First-principles data

Compound, Space group, Functional, Result
Cd5ZnOHS5Cl, P21/m, HSE06+D3, unit cell volume (Z = 2) 602.3 Å³; volume per atom 21.51 Å³
Ta2Al2Zn3CaO12, Pn-3, r²SCAN, volume of the unit cell 408.0 Å³; number of formula units Z 2; volume per atom 10.20 Å³
C24H22Na2O12P4, P-1, r2SCAN+rVV10, unit cell volume (64 atoms) 618.2 Å³
chalcopyrite MgGeP2, -, LDA, volume of the unit cell (16 atoms) 342.4 Å³
ZnCuAuPt, Pmmm, PBEsol, unit cell volume (4 atoms) 56.34 Å³
SnCuNi2, P4/mmm, LDA, unit-cell volume (Z = 1) 49.83 Å³
ZnSiO3, Ibam, r²SCAN, conventional cell volume 556.7 Å³; number of formula units Z 8; volume per atom 13.92 Å³
TlInSeS, P63mc, r2SCAN+rVV10, conventional cell volume (8 atoms) 201.1 Å³
Al2GaInN4, C2/m, r²SCAN, unit cell volume 154.7 Å³; number of formula units Z 2; volume per atom 9.666 Å³
rock-salt CdO, -, PBE, unit cell volume 108.0 Å³; number of formula units Z 4
MnNb3, Cmmm, r²SCAN, volume of the conventional unit cell 129.6 Å³; number of atoms in the cell 8
ScY5N6, C2/m, PET-MAD-S 1.6 (machine-learned potential), unit cell volume 341.2 Å³; number of atoms in the cell 24; volume per atom 14.22 Å³
Zr2HfSe3S3, P1, r2SCAN+D3(BJ), unit cell volume (Z = 1) 217.4 Å³
W2OsRh3, Pmn21, r²SCAN, volume of the unit cell (Z = 2) 172.3 Å³
Cu4TiS4, I-42m, LDA, volume of the unit cell 292.0 Å³; number of atoms in the cell 18
Ca2PoTe, P4/mmm, PBEsol+SOC, conventional cell volume (4 atoms) 129.9 Å³
Zn3NCl2I, Pm, MACE-MPA-0+D3(BJ) (machine-learned potential), cell volume (7 atoms) 151.6 Å³; volume per atom 21.66 Å³
Zn2In2Pb3P4, P-3m1, PBEsol, unit-cell volume 246.1 Å³; number of formula units Z 1
SnLa2Se5, Pbam, r2SCAN+rVV10, unit-cell volume 408.3 Å³; number of atoms in the cell 16; volume per atom 25.52 Å³
Cu2Ru2Co3, C2/m, MACE-MPA-0 (machine-learned potential), unit cell volume (Z = 2) 169.6 Å³
Eu2H3Cl, P-3m1, PBEsol, cell volume V (Z = 1) 88.01 Å³
In6Pt5Sr3, Pmmn, r²SCAN, cell volume V (Z = 2) 630.0 Å³; volume per atom 22.50 Å³
Mn2CaF6, C2/m, r²SCAN, unit cell volume (36 atoms) 435.2 Å³
RhPb2, Fm-3m, r²SCAN, cell volume V 289.3 Å³; number of formula units Z 4